## Br6NiSn in P-31c, No. 163
HSE06 hybrid DFT results
remark: without spin-orbit coupling
HSE06 conduction-band complexity factor: 0.8
effective mass m* of electrons along the axis of smallest mass from the HSE06 hybrid functional: 1.22 m₀
HSE06 electron effective mass along the heaviest direction: 1.29 m₀
min[E_CB2(k) − E_CB1(k)] for k near the CBM (HSE06): 0.04 eV
assured electron complexity factor (HSE06): 0.8
assured HSE06 electron DOS effective mass: 0.82 m₀

## Mg2SSe2Zn in Cmc21, No. 36
HSE06 hybrid DFT results
HSE06 conduction-band complexity factor: 1
effective mass m* of electrons along the axis of smallest mass from the HSE06 hybrid functional: 0.20 m₀
HSE06 electron effective mass along the heaviest direction: 0.22 m₀
min[E_CB2(k) − E_CB1(k)] for k near the CBM (HSE06): 1.02 eV
assured electron complexity factor (HSE06): 1
assured HSE06 electron DOS effective mass: 0.21 m₀